- tetragonal Mg3Ni [P42/mnm, #136]: r²SCAN principal EFG component V_zz at the Ni site -1.50 ×10²¹ V/m², (V_xx − V_yy)/V_zz at the Ni site 0.19, magnitude of the Ni quadrupole coupling constant 5.87 MHz, highest nuclear quadrupole resonance frequency of nickel 2.95 MHz
- a-BeSiO3 on top of SiGe: r2SCAN with hybrid band edges (remark: a learned potential made the glass; this method failed its lab check) conduction band lineup (insulator measured from the semiconductor) 3.663 eV, valence band lineup (semiconductor measured from the insulator) 4.439 eV
- hexagonal GaN2Zr3 [P63/mmc, #194]: r²SCAN ħΩ_p 3.0 eV, root-mean-square Fermi velocity 0.33 ×10⁶ m/s, spin-summed Fermi-level DOS 0.48 per eV per atom, Eliashberg coupling constant λ 0.62, electron–phonon transport coupling constant λ_tr 0.64, phonon energy at 50% of the integrated transport EPC strength λ_tr 24 meV
- monoclinic Ag2BiS4Sc [P2/m, #10]: r²SCAN lowest photon energy hν with α ≥ 10 μm⁻¹ 2.061 eV, reflectance at 589 nm 42.51 %, refractive index at a wavelength of 589 nm 4.667, extinction coefficient k at 589 nm 0.599, refractive index at a wavelength of 193 nm 1.469, extinction coefficient k at 193 nm 1.629
- a-Si0.56Zr0.24Al0.2OxNy (N/(N+O) = 0.5): r2SCAN+rVV10 (remark: a learned potential made the glass) harmonic specific heat at 500 K 0.773 J/g·K, harmonic specific heat at 600 K 0.819 J/g·K
- film of hexagonal NbN (10-10) on Li3PO4 (101): r2SCAN+rVV10 (remark: this method failed a lab check: work of separation) work of separation 0.78 J/m²
- monoclinic Pt2ScY [P21/m, #11]: r²SCAN Y 4d partial density of states at the Fermi level per eV per Y atom 0.65, Sc 3d partial density of states at the Fermi level per eV per Sc atom 0.57, Pt 5d partial density of states at the Fermi level per eV per Pt atom 0.13
- monoclinic Br6Cd2Mg [C2/m, #12]: r2SCAN+rVV10 occupation n_4d per Cd atom 10, Cd 4d-band center vs. VBM (occupied states) -7.04 eV, occupation n_4p per Br atom 5.6, Br 4p-band center vs. VBM (occupied states) -1.51 eV
- cubic LiO3Sc3 [Pm-3m, #221]: r2SCAN, from the optical spectrum intraband plasma frequency 3.15 eV
- cubic AgCl6Fr2In [Fm-3m, #225], v_In^{0} center, cell size N_atoms = 40: HSE06 (remark: doubtful) total magnetization of the cell 3 μB
- brannerite-type MnO6V2 [C2/m, #12]: r²SCAN enthalpy of formation -2.46 eV per atom [lab value: formation enthalpy = -477.9 kcal/mol, or -2.303 eV/atom (powder, 298.15 K, from the elements, solution calorimetry)]
- rhombohedral F6GeZn [R-3, #148], at T = 300 K: r²SCAN frequency below which phonons contribute 50% of κ_L in 100 nm grains 70 cm^-1, frequency below which phonons contribute 90% of κ_L in 100 nm grains 178 cm^-1
- benitoite-type BaO9Si4, N_O center, Wyckoff site 6k, x = 0.4, y = 0.26, z = 0.25: HSE06 charge-state transition level (+/0) referenced to the VBM 0.46 eV, donor ionization energy (+/0) 5.72 eV, acceptor ionization energy (0/-) 1.99 eV, charge-state transition level (0/-) under the CBM 4.19 eV
- triclinic C6H9IS3 [P-1, #2]: r2SCAN+rVV10 shifted to the HSE06 gap threshold energy for direct absorption of 1 per micrometer 3.78 eV, theoretical absorption edge offset above E_g 0.07 eV, threshold energy for direct absorption of 10 per micrometer 4.05 eV, 589 nm absorption coefficient due to k-conserving transitions 0.00 per μm, ideal solar cell efficiency η (thickness L = 0.5 μm, direct absorption) 0.3 %
- tetragonal FOPu [P4/nmm, #129]: r2SCAN+U principal EFG component V_zz at the O site 0.93 ×10²¹ V/m², (V_xx − V_yy)/V_zz at the O site 0.28, magnitude of the O quadrupole coupling constant 0.578 MHz, highest nuclear quadrupole resonance frequency of oxygen 0.171 MHz, principal EFG component V_zz at the F site -0.50 ×10²¹ V/m², (V_xx − V_yy)/V_zz at the F site 0.20
- triclinic CuO8W2Y [P-1, #2], H_i center: r2SCAN with HSE06 band edges charge-state transition level (+/0) referenced to the VBM 1.54 eV, donor ionization energy (+/0) 0.82 eV, acceptor ionization energy (0/-) 1.70 eV, charge-state transition level (0/-) under the CBM 0.66 eV
- cubic C3Hf4N [Pm-3m, #221]: r²SCAN enthalpy of formation -1.36 eV per atom
- monoclinic MgTi3Zn6 [P21/m, #11]: r²SCAN occupation n_3d per Ti atom 3.3, occupied Ti 3d band center relative to the Fermi level -1.56 eV, occupation n_3d per Zn atom 10, occupied Zn 3d band center relative to the Fermi level -7.57 eV
- orthorhombic Ag3Cl8Pt [C222, #21]: r2SCAN+rVV10 N(E_F) with SOC 0.46 per eV per atom
- trigonal Ir3Ru3Ti2 [P-3m1, #164]: MACE-MPA-0 (machine-learned potential) minimum optical phonon frequency ω_min at the Γ point (imaginary modes negative) 75.74 cm^-1
- tetragonal MnPd2Pt [P4/mmm, #123]: HSE03 density of states within about 0.2 eV of the Fermi energy 0.515 states/eV per atom, DOS spin polarization near E_F -36.57 %, maximum site-projected spin moment 4.333 μB
- RbPbCo2Br8 [R-3]: r2SCAN+U+rVV10 occupied Co 3d band center relative to the Fermi level -3.43 eV, occupation n_4p per Br atom 5.5, occupied Br 4p band center relative to the Fermi level -1.73 eV
- triclinic F5SVZn [P-1, #2]: HSE06 theoretical smallest valence-to-conduction band separation at the same k-point 1.76 eV
- CuHg2AlTe4 [Pmn21], Mg on Cu's site: r2SCAN+rVV10 with HSE06 band edges charge-state transition level (+/0) referenced to the VBM 1.01 eV, donor ionization energy (+/0) 0.01 eV